Calculated properties

tetragonal K₂BrClF₂ (space group I4mm, no. 107) by r2SCAN+rVV10 => D_calc 2.12 g/cm3, E_hull (compound itself excluded from the hull) 77 meV per atom, cohesive energy of the solid 3.03 eV per atom
tetragonal LiLaRhO₄ (space group I4/mcm, no. 140) by r²SCAN => D_calc 5.67 g/cm3, E_hull (compound itself excluded from the hull) 265 meV per atom, cohesive energy of the solid 5.15 eV per atom